First-principles data

crystal  symmetry  method  magnetization M [Bohr magnetons per atom]
BaEu2NiO5  Immm  r2SCAN+U  0.00
Sc3ZrIr  C2/m  DFT (r2SCAN)  0.08